[r²SCAN+U] trigonal K₃CeSb₂O₆ (P3̄m1): distance to the next valence band of its spin = 2.55 eV, distance to the valence top of the other spin = 2.52 eV